compound; space group; theory; heat of formation [eV atom⁻¹]; expt.
SnHf2O6; Pbcn; r²SCANh; -3.1; -
Rb2C2 (dirubidium acetylide); P-62m; r²SCAN+rVV10; 0.2; -
Zn4PdCa; P-6m2; PBEsol; -0.4; -
NaAsF6 (sodium hexafluoroarsenate(V)); Cm; r2SCAN; -2.6; -
Al4CuLaGe2; P4/mmm; PBEsol; -0.4; -
PdRb2H3Br3; P31m; r2SCAN; -0.9; -
Al2AcGe2; P-3m1; r2SCAN; -0.5; -
wurtzite ZnSe; P63mc; PBEsol; -0.7; ZnSe (F-43m): formation enthalpy -163 kJ/mol (298 K)
Sn2PbGeS4; Cm; r2SCAN; -0.4; -
Be3PdY; I4mm; PBEsol; -0.3; -
Al2Zn2S5; R-3m; r²SCAN+rVV10; -1.0; -
GaLaN2; I-42d; HSEsol; -0.9; -